DFT results

## O<sub>6</sub>RbSe<sub>2</sub>Y [No. 62]
r2SCAN with HSE06's edges results
electron Schottky barrier height Φ<sub>Bn</sub> at the interface with Al(001) from r2SCAN with HSE06 band edges: 2.34 eV
r2SCAN hole SBH in contact with Al(001) using band edges from HSE06: 3.40 eV